Computed values

Task: estimate the r²SCAN+rVV10 result for a neutral Ag-site vacancy (V$_{\mathrm{Ag}}$) in Cs$_{10}$Ag$_5$MnTa$_4$Te$_{20}$ (Fdd2, orthorhombic).
Answer: total magnetic moment difference (cell with one vacancy minus perfect cell) -1 Bohr magnetons

Task: estimate the r²SCAN+rVV10 result for a neutral Cu-site vacancy (v$_{\mathrm{Cu}}$) in Tl$_2$CuVTe$_4$ (Fddd, orthorhombic).
Answer: total magnetic moment difference (cell with one vacancy minus perfect cell) 0.00 Bohr magnetons

Q: What does r²SCAN give for a neutral O-site vacancy (V$_{\mathrm{O}}$) in HgCd$_5$O$_6$ (C2/m, monoclinic)?
A: The total magnetic moment difference (cell with one vacancy minus perfect cell) is 0.00 Bohr magnetons.